compound, symmetry, system, functional, result
Cs3BiO3, P213, temperature: 300 K, r2SCAN+rVV10, 50% quantile of the κ_L-weighted phonon frequency distribution for a 100 nm grain size 22 1/cm; 90% quantile of the κ_L-weighted phonon frequency distribution for a 100 nm grain size 68 1/cm
Nb5SiSb2, I4/mcm, -, r2SCAN+rVV10, formation energy -0.48 eV atom⁻¹
SrZn(OH)4·H2O, P-1, electrons in the conduction band, HSE06+SOC, S at carrier concentration 1e+18 cm⁻³ and T = 600 K -485 μV K⁻¹; S at carrier concentration 1e+19 cm⁻³ and T = 600 K -290 μV K⁻¹; S at carrier concentration 1e+20 cm⁻³ and T = 600 K -118 μV K⁻¹
CsRbV2N4, F-43m, -, DD-RSH-CAM, computed electronic band gap 1.39 eV